1. NaScB4H16 in No. 63: r2SCAN r2SCAN gap without the coupling 5.40 eV